Calculated properties

Formula	Space group	Method	Result
KLuPo2	P63/mmc, no. 194	r2SCAN+rVV10	shortest Lu–Po distance 3.12 Å; shortest K–Po distance 3.55 Å
C2H8Cl6CuNZr	P21/c, no. 14	r2SCAN+rVV10 shifted to the HSE06 gap	n(0) 1.81; high-frequency dielectric constant 3.28; index of refraction at 589 nm 1.86; zero-frequency electronic birefringence Δn(0) 0.111; optical anisotropy Δn (589 nm) 0.150; Abbe's number 20
Fr2VS2	Ibam, no. 72	HSE	calculated Eg 1.42 eV
PbGa2S2Se2	Cccm, no. 66	HSE	calculated Eg 2.92 eV